DFT results

compound; space group; method; conventional cell volume [Å³]; number of formula units Z
orthorhombic BeGeN2; #33; r2SCAN+U; 147.0; 4